Simulation summary

compound  space group  case  functional  remark  formation energy per atom [eV/atom]  observed
YNbON$_{2}$  P1, #1  -  DFT (r2SCAN)  -  -2.12  -
Hg$_{3}$SSe$_{2}$  C2/c, #15  -  r²SCAN+rVV10  -  -0.23  -
BaPd2SnAs  I4/mmm  -  DFT (r2SCAN)  -  -0.82  -
ordered Mg$_{0.5}$Hg$_{0.5}$S  R3m, #160  -  DFT (r2SCAN)  -  -0.92  -
AgCu$_{2}$Al  P4mm, #99  -  hybrid DFT (HSE06)  doubtful: it includes the strain energy of another functional's geometry  -0.08  -
CoRhAsO6  P-31c  -  r²SCAN+U  -  -1.16  -
Na3Tb2DyS6  C2/m  -  DFT (r2SCAN)  -  -2.14  -
Sn$_{4}$Ge$_{7}$Pb  P3m1, #156  -  PET-OMat-S (machine-learned potential)  -  0.11  -
La$_{5}$PdIn$_{2}$  Pbam, #55  -  DFT (r2SCAN)  -  -0.55  -
Sr$_{4}$CoN$_{3}$  Cmmm, #65  -  DFT (r2SCAN)  -  -0.59  -
NaCl-type SmS  -  valence configuration includes 4f  DFT-PBE  -  -2.18  formation enthalpy -2.238 eV/atom (298 K)
InGaNAs  Pmm2, #25  -  SCAN  doubtful: it includes the strain energy of another functional's geometry  -0.05  -
NiRuIrPt  P4mm  -  DFT (r2SCAN)  -  -0.04  -
ordered Ta$_{1.5}$Nb$_{0.5}$VN$_{3}$  P$\bar{6}$, #174  -  PET-OMAD-S (machine-learned potential)  -  -1.21  -
ordered VS$_{1.5}$Se$_{0.5}$  Pm, #6  -  hybrid DFT (HSE06)  doubtful: it includes the strain energy of another functional's geometry  -0.98  -
Zr$_{4}$VN$_{5}$  R$\bar{3}$m, #166  -  DFT-PBEsol  -  -1.77  -
YCu$_{11}$Ga  C2/m, #12  -  DFT (r2SCAN)  -  -0.12  -
Ti$_{7}$WC$_{8}$  Fm$\bar{3}$m, #225  -  DFT (r2SCAN)  -  -0.90  -
Ru$_{3}$P$_{2}$  P$\bar{3}$m1, #164  -  DFT (r2SCAN)  -  -0.56  -
Sc$_{3}$Sb$_{2}$Se  Immm, #71  -  r²SCAN+SOC  -  -1.37  -
PbZn$_{3}$S$_{2}$Te$_{2}$  R3m, #160  -  PET-OMat-S (machine-learned potential)  -  -0.48  -
KIO$_{4}$  I4$_{1}$/a, #88  -  DFT (r2SCAN)  -  -0.76  formation enthalpy -467.2 kJ/mol (298 K)
ErVO$_{4}$  I4$_{1}$/amd, #141  -  revPBE  -  -2.91  -
CN$_{2}$OSe$_{2}$  P2$_{1}$2$_{1}$2$_{1}$, #19  -  DFT (LDA)  doubtful: it includes the strain energy of another functional's geometry  0.40  -
HfTaCN  Pmma, #51  -  DFT (r2SCAN)  -  -1.11  -
Cs3Bi2I3Cl6  P-3m1  -  r²SCAN+rVV10  -  -1.50  -
Mg$_{6}$LaTi  P4/mmm, #123  -  TPSS  not the ground state  0.07  -
Li$_{4}$TaO$_{5}$  I4/m, #87  -  DFT-PBEsol  -  -2.24  -
LaCu$_{9}$Ag$_{2}$  R$\bar{3}$m, #166  -  DFT (r2SCAN)  -  -0.06  -
TiTaGe  P4/nmm  -  DFT-PBEsol  -  -0.48  -
ScWO$_{4}$  Cmmm, #65  -  r²SCAN+U  -  -2.92  -
Ti$_{2}$PtNiSi$_{2}$  R3m, #160  -  hybrid DFT (HSE06)  doubtful: it includes the strain energy of another functional's geometry  -0.95  -